Calculated properties

r²SCAN shifted to the HSE06 gap predicts that NaLuO2 [R-3m, rhombohedral] has a zero-frequency electronic refractive index of 1.83, an optical permittivity ε_opt of 3.35, an index of refraction n for 589 nm light of 1.86, a static electronic birefringence of 0.088, an optical birefringence at 589 nm of 0.094 and an Abbe no. of 44.